monoclinic RbInAl2 in C2, no. 5
functional: r²SCAN
unit-cell volume (Z = 6): 699.1 Å³

orthorhombic Lu2CdO4 in Pnma, no. 62
functional: r²SCAN
unit-cell volume (28 atoms): 364.0 Å³

hexagonal NbReS4 in P-6m2, no. 187
functional: PBE+D3(BJ)
unit-cell volume (6 atoms): 106.6 Å³

beta-tin Ge in I41/amd
functional: r²SCAN
unit-cell volume (4 atoms): 74.64 Å³

Sn2Ge3Te5 in R-3m
functional: r²SCAN
unit-cell volume (hexagonal axes): 863.3 Å³
number of formula units Z: 3

monoclinic Ti7F27 in C2, no. 5
functional: r2SCAN+U
unit-cell volume: 1362 Å³
number of formula units Z: 2

cubic Ga4AsN3 in P-43m, no. 215
functional: vdW-DF-cx
unit-cell volume (Z = 1): 114.4 Å³

NiPtTe4 in P2/m
functional: r2SCAN+rVV10
unit-cell volume (6 atoms): 142.9 Å³